DFT results

r²SCAN+rVV10 run on tetragonal Cd2CuGaTe4 (I-4), temperature: 300 finished: κph ∥ c (300 K, BTE, r2SCAN) = 4.33 W/mK